At the r2SCAN level, ZnPt₂La [R3̄m, rhombohedral] shows a bulk modulus of 108 GPa.
At the r2SCAN level, Zn₂Au₂Ca₃As₄ [P3̄m1, trigonal] shows a bulk modulus of 67 GPa.
According to r2SCAN, Ru₃FeSi₄ [R3, rhombohedral] has a bulk modulus of 217 GPa.
At the r2SCAN level, ZrHfSeS₅ [Pm, monoclinic] shows a bulk modulus of 30 GPa.